According to r²SCAN+rVV10 with HSE06 band edges, a ScPt$_3$(110) [Pm$\bar{3}$m] contact on Sc$_4$C$_3$(110) [I$\bar{4}$3d] (remark: this method failed a lab check: a barrier's change between two metals on one substrate) has a Φ$_{Bn}$ of 1.19 eV and a Φ$_{Bp}$ of -0.22 eV. According to r²SCAN with HSE06 band edges, a ScRh contact to H-terminated diamond(111) (remark: this method failed its lab check) has a Φ$_{Bn}$ of 3.91 eV and a Φ$_{Bp}$ of 1.38 eV. According to r²SCAN+rVV10 with HSE06 band edges, a NdMg$_2$(110) [Fd$\bar{3}$m] contact on Li$_3$P(10$\bar{1}$1) [P6$_3$/mmc] (remark: this method failed a lab check: a barrier's change between two metals on one substrate; 4f levels left out) has a Φ$_{Bn}$ of -0.140 eV and a Φ$_{Bp}$ of 1.42 eV. At the r²SCAN with HSE06 band edges level, a Zn contact to CdS(10$\bar{1}$0) (remark: this method failed a lab check: a barrier's change between two contacts on one III–V crystal; this method failed a lab check: a barrier's change between two nitrides or other such compounds on Si or Ge) shows a Φ$_{Bn}$ of 0.247 eV and a Φ$_{Bp}$ of 1.92 eV. According to r²SCAN+rVV10 with HSE06 band edges, the PdBi$_2$/monolayer WSe$_2$ junction (remark: this method failed a lab check: a barrier's change between two contacts, against spectra) has a Φ$_{Bn}$ of 0.548 eV and a Φ$_{Bp}$ of 1.20 eV. According to r²SCAN+rVV10 with HSE06 band edges, P-3m1 TiSe2(0001) on Pnma SnS(100) (remark: this method failed a lab check: a barrier's change between two metals on one substrate) has a Φ$_{Bn}$ of 1.16 eV and a Φ$_{Bp}$ of 0.0654 eV. At the r²SCAN with HSE06 band edges level, HfPd3 on GaN(0001) (remark: this method failed its lab check) shows a Φ$_{Bn}$ of 1.36 eV and a Φ$_{Bp}$ of 1.79 eV. At the r²SCAN+rVV10 with HSE06 band edges level, a PdSb$_2$(110) [Pa$\bar{3}$] contact on Cu$_2$HgGeS$_4$(110) [I$\bar{4}$2m] (remark: this method failed a lab check: a barrier's change between two metals on one substrate) shows a Φ$_{Bn}$ of 0.55 eV and a Φ$_{Bp}$ of 0.53 eV. According to r²SCAN with HSE06 band edges, Y on InGaAs2(001) (remark: this method failed a lab check: a barrier's change between two contacts on one III–V crystal; this method failed a lab check: a barrier's change between two nitrides or other such compounds on Si or Ge) has a Φ$_{Bn}$ of -0.351 eV and a Φ$_{Bp}$ of 0.870 eV. According to r²SCAN with HSE06 band edges, NiP on diamond(110) (remark: this method failed its lab check) has a Φ$_{Bn}$ of 4.10 eV and a Φ$_{Bp}$ of 1.20 eV. According to r²SCAN+rVV10 with HSE06 band edges, a TbMg(100) [Pm$\bar{3}$m] contact on HfZrO$_4$(001) [P$\bar{1}$] [baddeleyite (001)] (remark: this method failed a lab check: a barrier's change between two metals on one substrate; 4f levels left out) has a Φ$_{Bn}$ of 0.84 eV and a Φ$_{Bp}$ of 4.53 eV. According to r²SCAN+rVV10 with HSE06 band edges, a MoO$_2$(101) [P4$_2$/mnm] contact on Nb$_2$O$_5$(100) [C2/c] (remark: this method failed a lab check: a barrier's change between two metals on one substrate) has a Φ$_{Bn}$ of 0.687 eV and a Φ$_{Bp}$ of 3.42 eV. According to r²SCAN+rVV10 with HSE06 band edges, a MnPt(001) [P4/mmm] contact on InP(110) [F$\bar{4}$3m] (remark: this method failed a lab check: a barrier's change between two metals on one substrate) has a Φ$_{Bn}$ of 0.24 eV and a Φ$_{Bp}$ of 1.15 eV.